PBE+D3(BJ) predicts that Pt3Te5Se in R3 has a cell volume V (hexagonal axes, 27 atoms) of 632.7 Å³.
DFT (PBEsol) gives MgZnBe2Se4 in I-4 a unit-cell volume (16 atoms) of 324.2 Å³ and a volume per atom of 20.26 Å³.
GFN1-xTB (tight binding) predicts that GeSi<sub>2</sub>N<sub>4</sub> in Pm has a cell volume V of 165.2 Å³ and a number of formula units Z of 2.
DFT (PBE) predicts that zinc-blende gallium phosphide has a cell volume (8 atoms) of 166.9 Å³.
DFT (PBEsol) gives La<sub>3</sub>LuNa<sub>4</sub>O<sub>4</sub> in I4mm a unit-cell volume of 647.3 Å³ and a number of atoms in the cell of 24.
rigid-ion Morse (force field) predicts that MgZnSiGeO<sub>6</sub> in R3 has a cell volume V (hexagonal axes) of 284.3 Å³, a number of formula units Z of 3 and a volume per atom of 9.478 Å³.
r2SCAN+rVV10 predicts that Sr4Ag3AuBi4 in P-43m has a unit cell volume (12 atoms) of 358.9 Å³.
DFT (PBEsol) predicts that SnGePb<sub>3</sub>Si<sub>3</sub> in Cm has a cell volume V (16 atoms) of 465.9 Å³.
AM05 predicts that Ta<sub>2</sub>CN in P3m1 has a unit cell volume of 52.99 Å³ and a number of formula units Z of 1.
mBEEF gives MgLa<sub>2</sub>MoO<sub>6</sub> in R-3 a unit-cell volume (hexagonal axes) of 377.3 Å³ and a number of formula units Z of 3.
hybrid DFT (HSE06) predicts that zinc-blende HgSe in F-43m has a unit cell volume of 236.6 Å³, a number of atoms in the cell of 8 and a volume per atom of 29.58 Å³.
DFT (PBE) predicts that In<sub>3</sub>Ga<sub>2</sub>AsSb<sub>4</sub> in R3m has a unit-cell volume (hexagonal axes, 30 atoms) of 975.6 Å³.